Simulation summary

Formula, Space group, Case, Theory, Remark, Result, experiment
tetragonal BaGa₂IrRh, I4̄m2, -, DFT-r2SCAN, -, density of states at the Fermi energy including spin-orbit interaction 0.27 per eV per atom, -
rhombohedral LuSe₂Th, R3̄m, -, DFT-r2SCAN, -, G 48 GPa; Young's modulus of elasticity 122 GPa, -
SrCa3O4, Pm-3m, "N on O's site, site 1b at 0.5 0.5 0.5, in the growth that favours it most", r²SCAN with HSE06 band edges, -, defect formation energy at mid-gap 0.69 eV, -
hexagonal B₂Ta, -, at the lattice parameters of MoB₂, DFT-PBEsol, -, Debye temperature from elastic constants 688.4 K, "unstrained B2Ta (P6/mmm): Debye temperature 452 K (calorimetric, low temperature, acoustic modes only convention, low-temperature heat capacity)"
PbSn2GeTe4, Cm, -, DFT-HSE06, -, "calculated smallest direct band-gap energy Eg,dir 0.74 eV", -
wurtzite CdSe, P63mc, "Ti on Cd's site, in the growth that favours it most", r²SCAN+rVV10 with HSE06 band edges, -, charge-state +2 formation energy (EF at the VB maximum) -1.11 eV; charge-state +1 formation energy (EF at the VB maximum) -0.35 eV; charge-state 0 formation energy (EF at the VB maximum) 1.14 eV, -
C6H6N4S2, P21/c, -, r²SCAN+rVV10, -, phonon free energy Fph(50 K) 189 meV/atom; phonon free energy Fph(100 K) 188 meV/atom; phonon free energy Fph(200 K) 181 meV/atom; phonon free energy Fph(298 K) 171 meV/atom; phonon free energy Fph(600 K) 118 meV/atom; phonon free energy Fph(1000 K) 8 meV/atom, -
La2Au17, R-3m, -, DFT-r2SCAN, -, G 10 GPa; Young's modulus of elasticity 29 GPa, -
cubic BeCo₄Si₈, Pm3̄m, -, DFT-r2SCAN, -, net magnetization 0.0 μB per atom, -
Zr9S, Fddd, (111) surface, DFT-r2SCAN, -, work function 3.5 eV, -
Mo2SeS3, P-6m2, at 600 K, r²SCAN+rVV10, -, lattice thermal conductivity along the a axis within a single 100 nm grain 24 W/(m·K); lattice thermal conductivity along the b axis within a single 100 nm grain 24 W/(m·K); c-axis κph within one 100 nm crystallite 0.32 W/(m·K), -
orthorhombic BPd₂Pt, Imm2, -, DFT-r2SCAN, -, unscreened Drude plasma frequency ħω_p 5.60 eV; minimum unscreened ħω_p over polarizations 5.02 eV; energy of the lowest plasmon mode 20.36 eV; localised surface plasmon Q factor (−ε1/ε2) for 633 nm light 0.43; opaque-surface solar absorptance α_sol 36 %; luminous transmittance of a 10 nm thick film 27 %, -
amorphous Ag13P9Te73Se5, -, -, r²SCAN+rVV10, a learned potential made the glass; this method failed its lab check; its conductivities tend to be low, harmonic Allen-Feldman heat conductivity at 300 K 0.159 W/(m·K); thermal diffusivity α at 300 K 0.125 mm²/s, -
rhombohedral O₆SeTe, R3̄, 1/1 SL, PET-MAD-S 1.6 (machine-learned potential), -, Debye temperature from elastic constants 696.0 K, -
Cd2Zn2SSe3, R3m, -, DFT-r2SCAN, -, frequency of the lowest Γ-point optical mode (negative values denote imaginary frequencies) 28.03 cm^-1, -
MgCdZn2S4, P-42m, -, PET-OMAD-S (machine-learned potential), -, frequency of the lowest Γ-point optical mode (negative values denote imaginary frequencies) 67.13 cm^-1, -
huebnerite MnO₄W, -, for T = 600 K, r²SCAN+U, -, κL along a 2.8 W/(m·K); lattice thermal conductivity along the b axis 2.0 W/(m·K); LTC along the c-axis 4.0 W/(m·K), -
tetragonal AgAl₄Ga₃Sr₂, P4̄m2, -, DFT-r2SCAN, -, "L* value 80; color coordinate a* 0.00; CIE b* -2; CIE 1976 a,b chroma 2", -
rhombohedral Cd₄Se₅Zn, R3m, -, "AMSET without the carriers' screening of phonons (r²SCAN's bands fitted to HSE06's, with spin-orbit coupling)", -, "electron mobility at 900 K (AMSET) 99 cm2/V·s; AMSET-calculated power factor (PF) at 900 K, maximised over electron concentration 4.7 μW/(cm K²); n-type Seebeck coefficient S (10¹⁹ cm⁻³, 900 K, AMSET) -185 uV/K; maximum n-type thermoelectric figure of merit at 900 K for an assumed κL 0.33; μe (AMSET, 900 K, second-best axis) 102 cm2/V·s; polar optical phonon scattering rate of electrons in the pure crystal at 900 K 117.9 per ps", -
orthorhombic Cd₂SeTe₂Zn, Cmc2₁, -, r²SCAN and r²SCAN+rVV10, -, refractive index for light polarized along the a axis 2.692; n (E ∥ b) 2.663; refractive index for polarisation parallel to the c-axis 2.672, -
orthorhombic Ni₄Pt₃, Immm, -, DFT-PBEsol, -, a-axis resistivity at 300 K 3.4 μΩ cm; b-axis resistivity at 300 K 4.6 μΩ cm; c-axis resistivity at 300 K 6.5 μΩ cm, -
tetragonal Co₂Ge₄Os, I4₁/a, -, DFT-r2SCAN, -, formation energy per atom 0.0 eV per atom, -
triclinic AgCr₂Na₂O₈, P1̄, -, r²SCAN+U, -, site magnetic moment (max.) 0.34 μ_B; saturation magnetization 0.00 T; energy gain of the FM state over the most stable alternative spin configuration -44 meV per magnetic atom, -
glassy Hf₁₈.₁₈Si₁₈.₁₈O₄₅.₄₅N₁₈.₁₈, -, "N_O defect, site-averaged", DFT-r2SCAN, the same calculation in HSE06 failed its lab check in oxides; a learned potential made the glass, (0/+1) level relative to the valence band maximum 0.56 eV; (-1/0) level relative to the valence band maximum 0.57 eV; (-1/+1) level relative to the valence band maximum 0.56 eV, -
trigonal FrO₈P₂Sb, P3̄, -, r²SCAN shifted to the HSE06 gap, -, "lowest photon energy with direct absorption coefficient α_dir ≥ 1 μm⁻¹ 5.53 eV; calculated absorption onset relative to the band gap 0.33 eV; lowest photon energy with direct absorption coefficient α_dir ≥ 10 μm⁻¹ 5.83 eV; linear absorption coefficient (direct transitions, 589 nm) 0.00 per μm; η_max of an ideal 0.5 μm thick solar cell (direct transitions only) 0.0 %", -
InBiSe2, R3m, +0.5% uniaxial strain along [1-100], TASK, -, calculated minimum direct energy gap 0.779 eV, -
rhombohedral F₆PdRu, R3̄, -, DFT-r2SCAN, -, bulk/shear modulus ratio 1.74; longitudinal sound velocity vL 3.60 km s⁻¹; shear-wave speed cs 2.05 km s⁻¹; average sound velocity 2.28 km s⁻¹; θD 288 K; minimum lattice thermal conductivity κ_min 0.77 W/(m·K), -
orthorhombic Si₂Te, Cmcm, -, r²SCAN with spin–orbit coupling, "The undoped crystal's own electrons and holes change the coefficient by 10 μV/K or more up to 10²⁰ per cm³ at 300 K, up to 10²⁰ at 600 K and up to 10²⁰ at 900 K, and the second set's often at heavier doping and lower temperature too. Those values, of which some even have their sign reversed, hang on the overlap, and on giving electrons and holes the same relaxation time. r2SCAN can close a real gap. HSE06 gives these bands a gap of 0.05 eV", intrinsic σ/τ along c at 300 K 7.2 ×10¹⁸ per Ω m s; intrinsic σ/τ along c at 600 K 8.5 ×10¹⁸ per Ω m s; intrinsic σ/τ along c at 900 K 12 ×10¹⁸ per Ω m s, -
triclinic C₂₆H₃₆MnN₂O₁₄, P1̄, -, r²SCAN+rVV10 shifted to the HSE06 gap, -, refractive index at 589 nm for light polarized at 11° to a 1.48; index of refraction at 589 nm along a principal axis tilted 43° from b 1.75; refractive index at 589 nm at 47° to the c axis 1.82, -
triclinic Ac₂FeNpO₈, P1̄, -, r²SCAN+U shifted to the HSE06 gap, -, "calculated absorption onset relative to the band gap 0.08 eV; lowest photon energy with direct absorption coefficient α_dir ≥ 10 μm⁻¹ 3.42 eV; linear absorption coefficient (direct transitions, 589 nm) 0.00 per μm; η_max of an ideal 0.5 μm thick solar cell (direct transitions only) 13.6 %", -
tetragonal BaPdSi₃, I4mm, -, DFT-r2SCAN, -, interband imaginary permittivity ε″ at 3 eV 18; interband imaginary permittivity ε″ at 5 eV 7.5, -
CaMg5In2, Immm, -, DFT-r2SCAN, -, elastic modulus c44 28.5 GPa; elastic modulus c55 34.8 GPa; elastic modulus c66 31.0 GPa, -